the La-Au-In compound La2AuIn in P4/mmm, no. 123 was studied in DFT-r2SCAN, where its energy above the ground-state hull equals 46 meV per atom, its cohesion energy equals 4.16 eV per atom, its D(EF) equals 0.78 per eV per atom, its γ_bare equals 7.40 mJ/(mol K²), its ρ_calc equals 8.48 g/cm³ and its formation energy with SOC equals -0.744 eV per atom.
Within PBEsol+DMFT, hafnium zirconium vanadium silicide (HfZrV2Si2) in I4mm, no. 107 is found to have a γ of 9.306 mJ/(mol K²).
strontium platinum arsenide (SrPt3As) in I4mm, no. 107 was studied in DFT-r2SCAN, where its energy above the ground-state hull equals 55 meV per atom, its cohesion energy equals 5.10 eV per atom, its D(EF) equals 0.69 per eV per atom, its γ_bare equals 8.15 mJ/(mol K²), its ρ_calc equals 12.9 g/cm³ and its formation energy with SOC equals -0.723 eV per atom.
Within DFT-r2SCAN, lanthanum tin phosphide (La8Sn5P) in I-4, no. 82 is found to have an energy above the ground-state hull of 40 meV per atom, a cohesion energy of 4.66 eV per atom, a D(EF) of 0.81 per eV per atom, a γ_bare of 26.9 mJ/(mol K²), a ρ_calc of 6.28 g/cm³ and a formation energy with SOC of -1.007 eV per atom.
Within r2SCAN+rVV10, Si–Zn–O glass (29.1 at.% Si, 6.4 at.% Zn and 64.5 at.% O) (remark: a learned potential made the glass) is found to have a vibrational contribution to the entropy at 300 K of 1.89 k_B per atom and a ZPE of 98.7 meV per atom.
the Mg-Pd-In compound Mg4Pd3In in P4/mmm, no. 123 was studied in DFT-r2SCAN, where its energy above the ground-state hull equals 19 meV per atom, its cohesion energy equals 3.26 eV per atom, its D(EF) equals 0.32 per eV per atom, its γ_bare equals 6.08 mJ/(mol K²) and its ρ_calc equals 6.44 g/cm³.
YCoNi in Imma was studied in r2SCAN, harmonic, at constant volume, where its harmonic heat capacity CV at 298 K (r2SCAN) equals 71.1 J/(mol K).
Within DFT-r2SCAN, Ni2In3 is found to have a relative volume of formation of -11.88 %, a formation energy of -107.50 kJ/mol and a ΔE vs. competing phases of -9.85 kJ/mol.